Crystal	Symmetry	Method	Result
Cd2SrTe4Y	Cmmm, No. 65	GGA-PBEsol	unit cell volume 487.6 Å³; number of formula units Z 2
C3Nb2Ta2	R3m, No. 160	HSE	unit cell volume (hexagonal axes) 257.1 Å³; number of atoms in the cell 21
scheelite-type yttrium orthovanadate	-	r2SCAN0	unit cell volume (24 atoms) 278.6 Å³; volume per atom 11.61 Å³
AlW	P-6m2, No. 187	GGA-PBE	unit cell volume 31.33 Å³; number of atoms in the cell 2
IrPSr	I41md, No. 109	r²SCAN	unit cell volume (Z = 4) 250.1 Å³
Ca6HfS8	Fm-3m, No. 225	HSE	unit cell volume (60 atoms) 1447 Å³; volume per atom 24.11 Å³
BrCl2In	P-1, No. 2	r2SCAN+rVV10	unit cell volume 223.6 Å³; number of atoms in the cell 8
Ni2SiZr	P63/mmc, No. 194	GGA-PBEsol	unit cell volume (8 atoms) 108.3 Å³
MoWS4	P-6m2	PET-OMat-S+D3(BJ) (machine-learned potential)	unit cell volume 105.3 Å³; number of atoms in the cell 6
As2ScTi3	I4mm, No. 107	PET-OMAD-S (machine-learned potential)	unit cell volume (Z = 2) 196.5 Å³
face-centered cubic lithium metal	-	PW91	unit cell volume 81.33 Å³; number of atoms in the cell 4
zinc-blende GaSb	F-43m	B3LYP	unit cell volume (8 atoms) 243.4 Å³